DFT results

Within r²SCAN+rVV10, RbTlSb2Te4 (R-3m) is found to have a cell volume (hexagonal axes) of 842.4 Å³ and a number of atoms in the cell of 24. monoclinic Cd5(BO3)3F (No. 8) was studied in r²SCAN, where its volume of the unit cell (Z = 2) equals 432.4 Å³.